Computed values

YAs15O24 [#6] was studied in r2SCAN meta-GGA, where its net moment per formula unit equals 0.00 μB.
Within vdW-DF-cx, NiWO4 [#14] (remark: other calculations of this phase find no net moment) is found to have a magnetic moment of 1.97 μB per formula unit.
Ga2VO4 [#74] was studied in r2SCAN+U+rVV10, where its magnetic moment per formula unit equals 0.00 μB.
Within r2SCAN+rVV10, InAsSe3 [#166] is found to have a magnetic moment of 0.00 μB/formula unit.
Hf2Ir2Sn [#127] was studied in DFT (PBE), where its total magnetic moment per formula unit equals 0.00 μB.
FeCo3Pd2 [P3m1] was studied in vdW-DF2 (remark: another spin order may be lower), where its magnetic moment equals 8.10 μB per formula unit.
Within r2SCAN meta-GGA, LiCr4GaC2 [#51] is found to have a net moment per formula unit of 0.00 μB.
Within r2SCAN+rVV10, La6FeCl11 [#12] is found to have a total spin moment of 0.00 μB/formula unit.